Calculated properties

## Y₁₁Nb₃O₂₄ (P1)
r2SCAN + spin-orbit coupling results
magnitude of the valence-band spin splitting: 4 meV
SOC-induced conduction-band spin splitting: 0.00 meV

## BeCoSi₂O₆ (Ibam)
r2SCAN+U results
heat of formation: -2.73 eV atom⁻¹

## In₀.₁₈₇₅Al₀.₈₁₂₅As₀.₆₂₅P₀.₃₇₅/CdₓMg₁₋ₓS (x = 0.3125) (substrate: Ge(110))
HSE06 + spin-orbit coupling results
valence band discontinuity ΔE_v (positive if higher in the first layer): 1.696 eV
calculated energy gap of the first layer: 1.998 eV
calculated energy gap of the second layer: 3.523 eV

## PtGa (Pnma)
DFT-r2SCAN results
maximum ρλ over the transport axes: 30.6 ×10⁻¹⁶ Ω m²

## BaHfSe₃ (I4/mcm)
DFT-r2SCAN results
atomic volume: 27.8 A^3/atom

## Cs₃Dy₂TmSe₆ (C2/m)
r2SCAN+rVV10 results
remark: 4f levels left out
formation energy relative to the convex hull: 2 meV/atom
mass density: 6.01 g/cm3

## Cu₅Au (P4/mmm)
DFT-r2SCAN results
average interband contribution to Im(ε) in the 800–2500 nm range: 15

## RbPrTe₄ (P4/nbm)
r2SCAN+rVV10 results
effective mass of electrons in the (001) plane: 0.36 m₀
m_e*[001]: 4.8 m₀

## magnesium iron hydride (Fm3̄m), at 300 K
DFT-r2SCAN results
wavenumber below which modes carry 50% of the heat in a polycrystal with 100 nm grains: 147 1/cm
wavenumber below which modes carry 90% of the heat in a polycrystal with 100 nm grains: 301 1/cm

## Ba₂NpMoO₆ (C2/m)
r2SCAN+U results
formation energy relative to the convex hull: 0.0 meV/atom
mass density: 7.66 g/cm3
ΔE_f with SOC: -3.101 eV atom⁻¹

## Ca₄AuZn (P4/mmm)
MS2 results
remark: doubtful: it includes the strain energy of another functional's geometry
heat of formation: -0.30 eV atom⁻¹

## RbCuZnSe₂ (Cmme)
HISS results
effective mass of electrons: 0.26 m₀

## SrCd₂Ge₂ (I4/mmm)
DFT-r2SCAN results
bulk modulus B_0: 54 GPa

## ZnSnSb₂(110) with an InGaSb₂(112) [zincblende (110)] overlayer, fit 2
r2SCAN+rVV10 with HSE06 band edges results
remark: not checked against measurements
valence band discontinuity ΔE_v (positive if higher in the film): 0.03 eV
conduction band discontinuity ΔE_c (positive if higher in the film): -0.22 eV

## Ca₂YWO₆ (P2₁/c)
r2SCAN+U results
Curie–Weiss temperature: 7.4 K

## potassium iodide (Fm3̄m)
DFT-r2SCAN results
rigidity modulus: 7 GPa
modulus of elasticity in tension: 17 GPa
observed: shear modulus 6.01 GPa (rock salt, single crystal, 298 K, Hill average of single-crystal constants, ultrasonic pulse), Young's modulus 14 GPa

## Sr₂CdO₃ (I4/mmm), at 16 GPa
DFT-PBEsol results
remark: without LO-TO splitting
highest-frequency Γ mode without LO–TO splitting: 543 1/cm

## LiBaNiF₆ (Cc)
DFT-HSE06 results
calculated E_g (direct): 3.28 eV

## Sc₃Co₄Zn (R3̄m)
DFT-r2SCAN results
density of states within about 0.2 eV of the Fermi energy: 0.482 states/eV per atom

## Rb₂CdGeSe₄ (C2)
DFT-HSE06 results
relative energy vs. the I4̄ ordering with 100% heteroatomic pairs: 45.78 meV/atom

## hcp cadmium, neutral interstitial hydrogen, 36-atom cell, from the pure elements
DFT-r2SCAN results
defect formation energy: 1.02 eV

## o-silicon phosphide
r2SCAN+rVV10 results
Si RMS displacement per axis at 0 K: 0.050 Å
P RMS displacement per axis at 0 K: 0.051 Å

## SrBi₂O₆ (P3̄1m), at 5 GPa
DFT-PBEsol results
m_h* (harmonic average over directions): 3.274 m₀

## Zn2GeSiN4 (I-4), -3% biaxial strain in the (001) plane, other dimensions held
DD-RSH-CAM results
calculated smallest direct gap: 5.151 eV